{"formula": "CoCuAs", "sg": "F-43m", "xc": "WC", "mean atomic volume [Å^3/atom]": 13.9}
{"formula": "amorphous In₀.₈Al₀.₁₃Zn₀.₀₇O₁.₄₆₅", "xc": "r2SCAN+rVV10", "remark": "a learned potential made the glass", "mean Z*_Al [e]": 2.82, "mean Z*_In [e]": 3.25, "mean Z*_O [e]": -2.13, "mean Z*_Zn [e]": 2.18}